First-principles data

According to PET-OMat-S (machine-learned potential), HfFe₆Ge₄Si₂ (P6/mmm, hexagonal) has a conventional cell volume of 169.9 Å³, a number of atoms in the cell of 13 and a volume per atom of 13.07 Å³.
At the r2SCAN+rVV10 level, ScGa2As2Te2 (P-3m1) shows a unit cell volume of 191.4 Å³ and a number of atoms in the cell of 7.
According to HSE06, ordered Ba₁.₅Ca₀.₅ZnNSb (Pm, monoclinic) has a cell volume of 272.7 Å³ and a number of atoms in the cell of 10.
At the LDA level, K3RbSeTe (R3m) shows a unit cell volume (hexagonal axes) of 706.9 Å³ and a number of formula units Z of 3.
According to r2SCAN+rVV10, Ba₁₄Sn₃As₁₂ (R3, rhombohedral) has a cell volume V (hexagonal axes, Z = 3) of 2926 Å³.
At the MACE-MPA-0 (machine-learned potential) level, TiGaO₃ (R3c, rhombohedral) shows a unit cell volume (hexagonal axes, Z = 6) of 316.7 Å³.
According to r2SCAN, LiGaCr₄S₈ (F4̄3m, cubic) has a unit cell volume of 1007 Å³, a number of formula units Z of 4 and a volume per atom of 17.98 Å³.
At the MACE-MPA-0 (machine-learned potential) level, Ni₄In₂SnSb (Pm, monoclinic) shows a volume of the conventional unit cell (8 atoms) of 131.9 Å³.